Simulation summary

crystal, symmetry, theory, result
tetragonal Ti4RuAg, P4/mmm, DFT (r2SCAN), unit cell volume (Z = 1) 97.22 Å³; volume per atom 16.20 Å³
rhombohedral YScAl2O6, R-3, DFT (r2SCAN), "unit cell volume (hexagonal axes, Z = 3) 351.7 Å³"
tetragonal TiV2O6, P42/mnm, r2SCAN+U, unit cell volume 180.5 Å³; number of atoms in the cell 18
tetragonal HfCuSi2, P4/nmm, r2SCAN+SOC, unit cell volume (Z = 2) 120.3 Å³
hcp Cu, -, MACE-MPA-0 (machine-learned potential), unit cell volume (2 atoms) 24.09 Å³; volume per atom 12.04 Å³
orthorhombic Ag3VSe4, Imm2, MACE-MPA-0 (machine-learned potential), unit cell volume 891.2 Å³; number of atoms in the cell 32
rhombohedral Y5Sc3P8, R-3m, hybrid DFT (HSE06), unit cell volume (hexagonal axes) 1016 Å³; number of atoms in the cell 48; volume per atom 21.16 Å³
orthorhombic ZrHf3O8, Cmmm, DFT (LDA), unit cell volume 292.6 Å³; number of formula units Z 2; volume per atom 12.19 Å³
trigonal VTi2SiC4, P3m1, hybrid DFT (HSE06), unit cell volume (8 atoms) 94.28 Å³
tetragonal Hf2Nb9Tc, P4/mmm, DFT (r2SCAN), unit cell volume 218.8 Å³; number of formula units Z 1
monoclinic TiSiO4, P2, DFT-PBEsol, unit cell volume 299.9 Å³; number of atoms in the cell 18
hexagonal TlTiTe2, P63/mmc, DFT (r2SCAN), unit cell volume 234.4 Å³; number of atoms in the cell 8
AlSb, F-43m, MACE-MPA-0 (machine-learned potential), unit cell volume (8 atoms) 239.3 Å³
orthorhombic CsHfZrTi4GaSi9Te2, Pmm2, r2SCAN+rVV10, unit cell volume 342.4 Å³; number of formula units Z 1
trigonal Cd3Hg3S2Se4, P3m1, PET-OMat-S (machine-learned potential), unit cell volume 349.0 Å³; number of formula units Z 1
cubic TaMn, Pm-3m, DFT (LDA), unit cell volume 26.97 Å³; number of formula units Z 1
In2AlCrSe6, C2/c, DFT (r2SCAN), unit cell volume (Z = 4) 975.2 Å³; volume per atom 24.38 Å³
orthorhombic HFeSe2, Cmcm, PET-OMat-S (machine-learned potential), unit cell volume 267.7 Å³; number of atoms in the cell 16; volume per atom 16.73 Å³
hexagonal ZnTe, P63mc, r2SCAN+D3(BJ), unit cell volume 111.2 Å³; number of formula units Z 2
monoclinic Cs4CrSe2S2, C2, DFT (r2SCAN), unit cell volume (18 atoms) 701.5 Å³
LiNbO3-type MgTiO3, R3c, DFT-PBEsol, "unit cell volume (hexagonal axes, Z = 6) 304.8 Å³; volume per atom 10.16 Å³"
tetragonal ordered Sn0.5Ge0.25Si0.25, P-4m2, LAK, unit cell volume 117.7 Å³; number of atoms in the cell 4
Mg4La2PtCu, Amm2, PET-OMAD-S (machine-learned potential), unit cell volume (16 atoms) 365.5 Å³
monoclinic Pb3SnTe4, C2/m, DFT (r2SCAN), unit cell volume 548.1 Å³; number of formula units Z 2